According to r²SCAN+rVV10, hexagonal Y3Sc2Sb3 [P6_3/mcm] has a d ln μ/d ln V of the magnetic moment μ of 2.52 and a bulk modulus under hydrostatic loading of 73.9 GPa. According to r2SCAN, hexagonal Mg2Co3Ge [P6_3/mmc] has a d ln μ/d ln V of the magnetic moment μ of 0.73 and a bulk modulus under hydrostatic loading of 121 GPa. At the r²SCAN+U level, perovskite GdVO3 shows a d ln μ/d ln V of the magnetic moment μ of 0.07 and a bulk modulus under hydrostatic loading of 194 GPa. According to r2SCAN, rhombohedral Sc8C4N [R-3m] has a d ln μ/d ln V of the magnetic moment μ of 0.22 and a bulk modulus under hydrostatic loading of 110 GPa. At the r2SCAN level, Hf2Co2Zn [Immm] shows a d ln μ/d ln V of the magnetic moment μ of 2.31 and a bulk modulus under hydrostatic loading of 154 GPa. At the r2SCAN level, monoclinic La4Sn2O [P2_1/m] shows a d ln μ/d ln V of the magnetic moment μ of 0.44 and a bulk modulus under hydrostatic loading of 46.8 GPa. At the r2SCAN level, orthorhombic Zr8FeIr3 [C222] shows a d ln μ/d ln V of the magnetic moment μ of 3.42. According to r2SCAN, tetragonal Ba2RhPt4Sb3 [P-4m2] has a d ln μ/d ln V of the magnetic moment μ of 0.99 and a bulk modulus under hydrostatic loading of 99.8 GPa. According to r2SCAN, orthorhombic CeNiSnH [Pnma] has a d ln μ/d ln V of the magnetic moment μ of 1.07 and a bulk modulus under hydrostatic loading of 77.1 GPa. At the r2SCAN level, tetragonal Fe7Zn [I4/mmm] shows a d ln μ/d ln V of the magnetic moment μ of 0.57. According to r2SCAN, rhombohedral La2ScNi9 [R-3m] has a d ln μ/d ln V of the magnetic moment μ of 2.98 and a bulk modulus under hydrostatic loading of 129 GPa. According to r2SCAN, rhombohedral CoNi [R-3m] has a d ln μ/d ln V of the magnetic moment μ of 0.68 and a bulk modulus under hydrostatic loading of 217 GPa. At the r2SCAN level, hexagonal Ce2Fe12P7 [P-6] shows a d ln μ/d ln V of the magnetic moment μ of 4.22 and a bulk modulus under hydrostatic loading of 141 GPa. According to r2SCAN, monoclinic Mn5Si [C2/m] has a d ln μ/d ln V of the magnetic moment μ of 1.23 and a bulk modulus under hydrostatic loading of 112 GPa. At the r2SCAN level, tetragonal Ta3Co5B2 [P4/mbm] shows a d ln μ/d ln V of the magnetic moment μ of 1.10 and a bulk modulus under hydrostatic loading of 258 GPa. At the r²SCAN+U level, tetragonal CrRhSnO6 [P4_2nm] shows a d ln μ/d ln V of the magnetic moment μ of 1.26 and a bulk modulus under hydrostatic loading of 222 GPa.